harmonic phonons (r2SCAN+U, with PBE+U's Born charges) predicts that rutile NiF<sub>2</sub> in #136 has a vibrational entropy at 298 K (r2SCAN+U) of 64.5 J/(mol K), a wavenumber of the softest cell-doubling mode from r²SCAN+U (negative when imaginary) of 93 cm^-1, a ratio of upper to lower edge of the lowest phonon band gap (r2SCAN+U, 1 if no gap) of 1, a highest zone-centre mode frequency from r²SCAN+U, neglecting LO–TO splitting of 536 cm^-1, a wavenumber of the largest imaginary mode at the r²SCAN+U level (written as negative, 0 if absent) of 0 cm^-1 and a minimum Γ-point optical phonon frequency using r2SCAN with a Hubbard U correction (imaginary modes negative) of 63 cm^-1. In the lab, it shows a standard entropy of 17.59 cal/(mol K) (298 K).